DFT results

tetragonal Pd₄Bi₃ (space group I4/mmm) by DFT (r2SCAN) -> bulk modulus 109 GPa
ZrV2O7 (space group R-3) by DFT (r2SCAN) -> magnetization M 0.00 Bohr magnetons per atom
orthorhombic BaLu₂Te₄ (space group Pnma) by r²SCAN+rVV10 -> hole effective mass along a 0.22 m_e, hole effective mass along c 0.89 m_e, hole effective mass along b 1.5 m_e
orthorhombic CZGS, (0 1 0) face, terminated by Cu₂S₂ over ZnGeS₂ by DFT (r2SCAN) -> surface energy 0.28 J m-2
tetragonal BaOs₂P₂ (space group I4/mmm), 189Os Mössbauer parameters by DFT (r2SCAN) -> Os Mössbauer isomer shift with respect to the ¹⁸⁹Ir source 0.61 mm/s
BaSiO3 (space group P212121) by DFT (r2SCAN) -> r2SCAN electronic dielectric constant 2.84
VTc (111) (Pm-3m)/CdF₂ (111) (Fm-3m) by r²SCAN+rVV10 (remark: this method failed a lab check: work of separation) -> interfacial work of separation 1.70 J m-2
orthorhombic La₄PdAg₃ (space group Pmm2) by DFT (r2SCAN) -> J_s 0.032 T, spin polarization P at the Fermi energy 5 %
tetragonal Rb₂PbI₂Br₂ (space group I4/mmm) by r²SCAN+rVV10 -> abs(C_Q) for Br 130 MHz, highest NQR transition frequency for Br 66.4 MHz
cubic Pb₂AlTaO₆ (space group Fm-3m) by DFT (PBEsol) -> volume 12.0 Å³ per atom
orthorhombic Y₅MgPd₆ (space group Immm) by DFT (r2SCAN) -> ω_p 4.54 eV, rms Fermi velocity ⟨v_F²⟩^(1/2) 5.55 ×10⁵ m/s, product of resistivity and mean free path 14.1 ×10⁻¹⁶ Ω m², lowest Drude plasma frequency 4.12 eV, ħω_p (max) 5.19 eV, ρ × λ (best axis) 11.2 ×10⁻¹⁶ Ω m²
SrCaCl2 (space group R-3m) by optB86b-vdW -> volume 36.3 Å³ per atom
γ-platinum dibismuthide by r²SCAN+rVV10 -> ρλ product along the least favorable axis 34.3 ×10⁻¹⁶ Ω m²
In2Te (space group P-3m1) by hybrid DFT (HSE06) (remark: doubtful) -> density of states N(E) averaged over approximately E_F ± 0.4 eV 0.238 states/eV per atom
triclinic MgGaAlSe₃Te (space group P1) by rev-vdW-DF2 -> electron effective mass 0.19 m_e
antiperovskite Ca₃SnO (space group Pm-3m), F incorporated on the O sublattice by r²SCAN with HSE06 band edges -> (+1/0) thermodynamic transition level above the valence band edge 0.37 eV, (+1/0) thermodynamic transition level below the conduction band edge 0.00 eV